Calculated properties

We ran r2SCAN+SOC on YTa3N6 (#11) (remark: The undoped crystal's own electrons and holes change the coefficient by 10 μV/K or more up to 10¹⁹ per cm³ at 900 K, and the second set's often at heavier doping and lower temperature too. Those values hang on the gap, and on giving electrons and holes the same relaxation time. r2SCAN usually makes a gap too narrow. HSE06 gives these bands a gap of 1.29 eV) and found that its undoped conductivity over relaxation time (600 K) is 0.0022 ×10¹⁸ per Ω m s and its undoped conductivity over relaxation time (900 K) is 0.056 ×10¹⁸ per Ω m s.
When a (110)-oriented surface of zinc blende BeO (film 5.4 angstroms in thickness) is calculated with r²SCAN, the surface electron affinity is 1.2 eV. When BeO (P63mc) is measured, the surface electron affinity is 1.5 eV.
We ran r2SCAN+U on BiMn6O8(PO4) (F-43m) and found that its states at the Fermi level is 0.24 per eV per atom.
When F_Se in SrCuScSe2S (#63) is calculated with r2SCAN with HSE06 band edges, the transition level above valence band (+1/0) is 1.59 eV and the transition level below conduction band (+1/0) is 0.03 eV.